compound; symmetry; system; method; remark; result
C26H16O2; No. 13; -; rVV10; -; formation energy -0.1 eV/atom
CuBSe2; Pna21; interstitial B; r²SCAN with HSE06 band edges; further charges may be stable; "no-phonon line energy for electron trapping by the defect in charge state +1 1.49 eV; reorganisation energy λ for electron capture by a centre of charge +1 0.13 eV; average phonon energy for electron capture in charge state +1 49 meV; lower limit of the Huang-Rhys parameter for electron capture at q = +1 2.6; classical energy barrier to non-radiative electron capture by the defect in charge state +1 3.56 eV; photoluminescence peak energy for radiative recombination of a conduction-band electron with the defect in charge state +1 1.36 eV"